lithium aluminum sulfate (LiAl(SO<sub>4</sub>)<sub>2</sub>) (C2/m) by DFT (r2SCAN) => unit cell volume (Z = 2) 258.7 Å³, volume per atom 10.78 Å³
Ge<sub>2</sub>SeTe (R-3m) by DFT-PBEsol => volume of the unit cell (hexagonal axes) 282.6 Å³, number of formula units Z 3
CuBe<sub>2</sub>AlTe<sub>4</sub> (I-4) by DFT (r2SCAN) => unit cell volume 398.6 Å³, number of formula units Z 2, volume per atom 24.91 Å³
InGaAlAs3 (Imm2) by PET-OMAD-S+D3(BJ) (machine-learned potential) => unit cell volume 285.4 Å³, number of formula units Z 2